Sn₃S₄Se₂ (C2/m) was studied in PBE+D3(BJ), where its unit cell volume equals 424.7 Å³ and its number of formula units Z equals 2.

Within PET-MAD-S 1.6+D3(BJ) (machine-learned potential), Sc3Se2SF3 (R32) is found to have a unit cell volume (hexagonal axes) of 408.3 Å³ and a number of atoms in the cell of 27.

TaVPd2Si4 (P4/mmm) was studied in LAK, where its unit cell volume equals 113.7 Å³ and its number of atoms in the cell equals 8.

Within PBE, Mg₃Cu₃Sb₄ (P4̄3m) is found to have a unit cell volume (Z = 1) of 249.7 Å³.

CaPO3 (R-3) was studied in r²SCAN+D3(BJ), where its unit cell volume (hexagonal axes) equals 304.3 Å³ and its number of formula units Z equals 6.

CsRb₂TaPo₄ (I4̄2m) was studied in r²SCAN+D3(BJ), where its unit cell volume equals 736.2 Å³ and its number of atoms in the cell equals 16.

Pb₅SSe₄ (I4/m) was studied in r2SCAN, where its unit cell volume equals 578.5 Å³ and its number of atoms in the cell equals 20.

Within PBE, YNi₂B₂ (C2/c) is found to have a unit cell volume (Z = 4) of 242.4 Å³.

Within r2SCAN, SrLaZn₂Si₂ (P3̄m1) is found to have a unit cell volume of 139.1 Å³, a number of formula units Z of 1 and a volume per atom of 23.18 Å³.

La₂SiBr₂ (C2/m) was studied in MACE-MPA-0+D3(BJ) (machine-learned potential), where its unit cell volume equals 336.6 Å³, its number of atoms in the cell equals 10 and its volume per atom equals 33.66 Å³.

HfTiZr₂Ni₂Si₆ (Cm) was studied in MACE-MPA-0 (machine-learned potential), where its unit cell volume equals 378.7 Å³, its number of formula units Z equals 2 and its volume per atom equals 15.78 Å³.

chalcopyrite CdGeAs2 (I-42d) was studied in OFR2, where its unit cell volume equals 396.6 Å³ and its number of atoms in the cell equals 16.